Simulation summary

BaYPd8B2 (P6/mmm) / DFT-r2SCAN / Vzz at the B nucleus: -0.71 ×10²¹ V/m² / B quadrupolar asymmetry parameter ηQ: 0.00 / B quadrupolar coupling magnitude: 0.692 MHz / maximum boron nuclear quadrupole resonance (NQR) frequency: 0.346 MHz